Simulation summary

## tetragonal Mg₆CdZnO₈ (P4/mmm)
DFT (r2SCAN) results
remark: without LO-TO splitting
highest Γ-point phonon frequency: 629 1/cm